DFT results

Q: What does r²SCAN give for double perovskite Ba2YOsO6?
A: The heat capacity at constant volume (50 K) is 49 J/(mol K), the heat capacity at constant volume (100 K) is 108 J/(mol K), the heat capacity at constant volume (200 K) is 174 J/(mol K), the heat capacity at constant volume (298 K) is 205 J/(mol K), the heat capacity at constant volume (600 K) is 236 J/(mol K) and the heat capacity at constant volume (1000 K) is 244 J/(mol K).

Task: estimate the r2SCAN+U result for NiGeTeO6 (P-31c).
Answer: heat capacity at constant volume (50 K) 16.2 J/(mol K), heat capacity at constant volume (100 K) 52.2 J/(mol K), heat capacity at constant volume (200 K) 117.0 J/(mol K), heat capacity at constant volume (298 K) 157.5 J/(mol K), heat capacity at constant volume (600 K) 203.4 J/(mol K) and heat capacity at constant volume (1000 K) 216.0 J/(mol K)

Q: What does r²SCAN give for ordered Mg0.5Zn0.5S (No. 115)?
A: The heat capacity at constant volume (50 K) is 10.0 J/(mol K), the heat capacity at constant volume (100 K) is 23.4 J/(mol K), the heat capacity at constant volume (200 K) is 38.8 J/(mol K), the heat capacity at constant volume (298 K) is 44.2 J/(mol K), the heat capacity at constant volume (600 K) is 48.4 J/(mol K) and the heat capacity at constant volume (1000 K) is 49.4 J/(mol K).

Q: What does r²SCAN give for Sc4N2Se3 (C2/m)?
A: The heat capacity at constant volume (50 K) is 41.4 J/(mol K), the heat capacity at constant volume (100 K) is 103.5 J/(mol K), the heat capacity at constant volume (200 K) is 166.5 J/(mol K), the heat capacity at constant volume (298 K) is 191.7 J/(mol K), the heat capacity at constant volume (600 K) is 215.1 J/(mol K) and the heat capacity at constant volume (1000 K) is 220.5 J/(mol K).

Q: What does r2SCAN+rVV10 give for BaGa2Te2S2 (Cccm)?
A: The heat capacity at constant volume (50 K) is 68.6 J/(mol K), the heat capacity at constant volume (100 K) is 117.6 J/(mol K), the heat capacity at constant volume (200 K) is 154.0 J/(mol K), the heat capacity at constant volume (298 K) is 164.5 J/(mol K), the heat capacity at constant volume (600 K) is 172.2 J/(mol K) and the heat capacity at constant volume (1000 K) is 173.6 J/(mol K).

Q: What does r2SCAN+rVV10 give for AcSI (No. 166)?
A: The heat capacity at constant volume (50 K) is 36.3 J/(mol K), the heat capacity at constant volume (100 K) is 55.8 J/(mol K), the heat capacity at constant volume (200 K) is 68.4 J/(mol K), the heat capacity at constant volume (298 K) is 71.7 J/(mol K), the heat capacity at constant volume (600 K) is 74.1 J/(mol K) and the heat capacity at constant volume (1000 K) is 74.4 J/(mol K).

Task: estimate the r2SCAN+rVV10 result for Bi5Al3Cl12 (No. 167).
Answer: heat capacity at constant volume (50 K) 228 J/(mol K), heat capacity at constant volume (100 K) 340 J/(mol K), heat capacity at constant volume (200 K) 424 J/(mol K), heat capacity at constant volume (298 K) 458 J/(mol K), heat capacity at constant volume (600 K) 488 J/(mol K) and heat capacity at constant volume (1000 K) 494 J/(mol K)

Task: estimate the r2SCAN+rVV10 result for ikunolite (Bi4S3) (R-3m).
Answer: heat capacity at constant volume (50 K) 85.4 J/(mol K), heat capacity at constant volume (100 K) 134.4 J/(mol K), heat capacity at constant volume (200 K) 161.7 J/(mol K), heat capacity at constant volume (298 K) 168.7 J/(mol K), heat capacity at constant volume (600 K) 172.9 J/(mol K) and heat capacity at constant volume (1000 K) 174.3 J/(mol K)

Q: What does r²SCAN give for Zr2Pt2InSb (I-42d)?
A: The heat capacity at constant volume (50 K) is 47.4 J/(mol K), the heat capacity at constant volume (100 K) is 103.2 J/(mol K), the heat capacity at constant volume (200 K) is 135.6 J/(mol K), the heat capacity at constant volume (298 K) is 142.8 J/(mol K), the heat capacity at constant volume (600 K) is 148.2 J/(mol K) and the heat capacity at constant volume (1000 K) is 148.8 J/(mol K).

Q: What does r²SCAN give for CdIn2GeN4 (No. 121)?
A: The heat capacity at constant volume (50 K) is 33.6 J/(mol K), the heat capacity at constant volume (100 K) is 71.2 J/(mol K), the heat capacity at constant volume (200 K) is 120.8 J/(mol K), the heat capacity at constant volume (298 K) is 151.2 J/(mol K), the heat capacity at constant volume (600 K) is 184.0 J/(mol K) and the heat capacity at constant volume (1000 K) is 193.6 J/(mol K).

Task: estimate the r²SCAN result for La2Sn2O7 (No. 227).
Answer: heat capacity at constant volume (50 K) 35 J/(mol K), heat capacity at constant volume (100 K) 95 J/(mol K), heat capacity at constant volume (200 K) 178 J/(mol K), heat capacity at constant volume (298 K) 219 J/(mol K), heat capacity at constant volume (600 K) 257 J/(mol K) and heat capacity at constant volume (1000 K) 268 J/(mol K)

Task: estimate the r2SCAN+U result for Sr2MnGe2O7 (P-421m).
Answer: heat capacity at constant volume (50 K) 58 J/(mol K), heat capacity at constant volume (100 K) 121 J/(mol K), heat capacity at constant volume (200 K) 193 J/(mol K), heat capacity at constant volume (298 K) 233 J/(mol K), heat capacity at constant volume (600 K) 277 J/(mol K) and heat capacity at constant volume (1000 K) 290 J/(mol K)

Q: What does r²SCAN give for CuPtRhS4 (No. 74)?
A: The heat capacity at constant volume (50 K) is 28.0 J/(mol K), the heat capacity at constant volume (100 K) is 74.9 J/(mol K), the heat capacity at constant volume (200 K) is 132.3 J/(mol K), the heat capacity at constant volume (298 K) is 153.3 J/(mol K), the heat capacity at constant volume (600 K) is 168.7 J/(mol K) and the heat capacity at constant volume (1000 K) is 172.2 J/(mol K).

Q: What does r²SCAN give for Cs3VO(CO3)(O2)2 (No. 8)?
A: The heat capacity at constant volume (50 K) is 92 J/(mol K), the heat capacity at constant volume (100 K) is 147 J/(mol K), the heat capacity at constant volume (200 K) is 205 J/(mol K), the heat capacity at constant volume (298 K) is 239 J/(mol K), the heat capacity at constant volume (600 K) is 289 J/(mol K) and the heat capacity at constant volume (1000 K) is 309 J/(mol K).

Q: What does r2SCAN+rVV10 give for C4H4ON2S (No. 2)?
A: The heat capacity at constant volume (50 K) is 29 J/(mol K), the heat capacity at constant volume (100 K) is 54 J/(mol K), the heat capacity at constant volume (200 K) is 88 J/(mol K), the heat capacity at constant volume (298 K) is 120 J/(mol K), the heat capacity at constant volume (600 K) is 193 J/(mol K) and the heat capacity at constant volume (1000 K) is 239 J/(mol K).

Task: estimate the r2SCAN+rVV10 result for Cu2CdGeTe3S (No. 8).
Answer: heat capacity at constant volume (50 K) 81.6 J/(mol K), heat capacity at constant volume (100 K) 141.6 J/(mol K), heat capacity at constant volume (200 K) 180.0 J/(mol K), heat capacity at constant volume (298 K) 190.4 J/(mol K), heat capacity at constant volume (600 K) 196.8 J/(mol K) and heat capacity at constant volume (1000 K) 198.4 J/(mol K)

Q: What does r2SCAN+U give for MgCoGaO4 (No. 91)?
A: The heat capacity at constant volume (50 K) is 7.0 J/(mol K), the heat capacity at constant volume (100 K) is 31.5 J/(mol K), the heat capacity at constant volume (200 K) is 86.1 J/(mol K), the heat capacity at constant volume (298 K) is 121.1 J/(mol K), the heat capacity at constant volume (600 K) is 157.5 J/(mol K) and the heat capacity at constant volume (1000 K) is 168.0 J/(mol K).

Task: estimate the r²SCAN result for TiO(SO4)·H2O (No. 19).
Answer: heat capacity at constant volume (50 K) 25 J/(mol K), heat capacity at constant volume (100 K) 62 J/(mol K), heat capacity at constant volume (200 K) 114 J/(mol K), heat capacity at constant volume (298 K) 148 J/(mol K), heat capacity at constant volume (600 K) 198 J/(mol K) and heat capacity at constant volume (1000 K) 221 J/(mol K)

Task: estimate the r²SCAN result for Ca2AlSbO6 (No. 14).
Answer: heat capacity at constant volume (50 K) 16 J/(mol K), heat capacity at constant volume (100 K) 65 J/(mol K), heat capacity at constant volume (200 K) 145 J/(mol K), heat capacity at constant volume (298 K) 187 J/(mol K), heat capacity at constant volume (600 K) 230 J/(mol K) and heat capacity at constant volume (1000 K) 242 J/(mol K)

Q: What does r2SCAN+rVV10 give for Lu2CCl2 (No. 166)?
A: The heat capacity at constant volume (50 K) is 28.5 J/(mol K), the heat capacity at constant volume (100 K) is 67.0 J/(mol K), the heat capacity at constant volume (200 K) is 99.0 J/(mol K), the heat capacity at constant volume (298 K) is 111.0 J/(mol K), the heat capacity at constant volume (600 K) is 121.0 J/(mol K) and the heat capacity at constant volume (1000 K) is 123.5 J/(mol K).

Q: What does r2SCAN+U give for CsNiPdF5 (Imma)?
A: The heat capacity at constant volume (50 K) is 50.4 J/(mol K), the heat capacity at constant volume (100 K) is 97.6 J/(mol K), the heat capacity at constant volume (200 K) is 150.4 J/(mol K), the heat capacity at constant volume (298 K) is 172.8 J/(mol K), the heat capacity at constant volume (600 K) is 192.0 J/(mol K) and the heat capacity at constant volume (1000 K) is 196.8 J/(mol K).

Task: estimate the r2SCAN+rVV10 result for LiBaBi (No. 194).
Answer: heat capacity at constant volume (50 K) 37.5 J/(mol K), heat capacity at constant volume (100 K) 53.7 J/(mol K), heat capacity at constant volume (200 K) 66.6 J/(mol K), heat capacity at constant volume (298 K) 70.8 J/(mol K), heat capacity at constant volume (600 K) 73.8 J/(mol K) and heat capacity at constant volume (1000 K) 74.4 J/(mol K)

Q: What does r²SCAN give for cubic Mg2Ge?
A: The heat capacity at constant volume (50 K) is 13.8 J/(mol K), the heat capacity at constant volume (100 K) is 40.8 J/(mol K), the heat capacity at constant volume (200 K) is 63.0 J/(mol K), the heat capacity at constant volume (298 K) is 69.0 J/(mol K), the heat capacity at constant volume (600 K) is 73.2 J/(mol K) and the heat capacity at constant volume (1000 K) is 74.4 J/(mol K).
Experimentally, Mg2Ge (Fm-3m) has a heat capacity of 16.62 cal/(mol K) (298 K).

Task: estimate the r²SCAN result for Ca2PdO4 (No. 55).
Answer: heat capacity at constant volume (50 K) 12.6 J/(mol K), heat capacity at constant volume (100 K) 46.9 J/(mol K), heat capacity at constant volume (200 K) 106.4 J/(mol K), heat capacity at constant volume (298 K) 136.5 J/(mol K), heat capacity at constant volume (600 K) 163.8 J/(mol K) and heat capacity at constant volume (1000 K) 170.1 J/(mol K)